Simulation summary

formula; symmetry; case; theory; remark; result
PtMo2Se2Te4; P-6m2; -1% biaxial strain in the (0001) plane; rev-vdW-DF2; -; "density of states within about 0.2 eV of the Fermi energy 0.402 states/eV per atom; strain energy 2.175 meV atom⁻¹; direction-averaged in-plane stress σip (positive for tension) -1.298 GPa"
Co(0001) on top of Y2Si2O7(110) (thortveitite structure); -; -; r2SCAN+rVV10 with HSE06 band edges; -; n-SBH 2.50 eV
Mn3Fe3Ge2; P-6m2; -; r2SCAN meta-GGA; -; "real part of the dielectric function at 633 nm 0.69; imaginary part of the dielectric constant at a wavelength of 633 nm 24"
amorphous As28Ga12Ge11Se49; -; -; r2SCAN with HSE06's shift; "a learned potential made the glass; this method failed a lab check: Tauc gap, between like materials"; computed E_Tauc 1.334 eV
HfGa2Al; I4/mmm; -; r2SCAN meta-GGA; -; "bare conduction-electron plasma energy Ep 5.28 eV; lowest principal unscreened plasma frequency 5.12 eV; lowest plasmon energy 15.98 eV; fraction of incident sunlight absorbed by an opaque specimen 45 %; T_lum (film thickness 10 nm) 16 %; hyperbolic spectral bandwidth Δ(ħω) 0.00 eV"
YSc3S6; P2_1/m; mobile holes (h⁺); r2SCAN + SOC; The undoped crystal's own electrons and holes change the coefficient by 10 μV/K or more up to 10¹⁸ per cm³ at 900 K, and the second set's often at heavier doping and lower temperature too. Those values hang on the gap, and on giving electrons and holes the same relaxation time. r2SCAN usually makes a gap too narrow. HSE06 gives these bands a gap of 1.55 eV; "thermoelectric power at 900 K and a carrier density of 1e+18 cm⁻³ 566 μV K⁻¹; thermoelectric power at 900 K and a carrier density of 1e+19 cm⁻³ 407 μV K⁻¹; thermoelectric power at 900 K and a carrier density of 1e+20 cm⁻³ 214 μV K⁻¹; thermoelectric power at 900 K and a carrier density of 1e+21 cm⁻³ 60 μV K⁻¹"
Sc3CSF; P2_1/m; -; r2SCAN meta-GGA; -; computed band-gap energy 0.0 eV
LiBaLaBr6; P-31c; -; r2SCAN+rVV10; -; splitting of the top two valence bands 0.00 eV